Calculated properties

| crystal | space group | method | magnetic moment per formula unit [μB] |
|---|---|---|---|
| YCuSn | No. 186 | r2SCAN meta-GGA | 0.00 |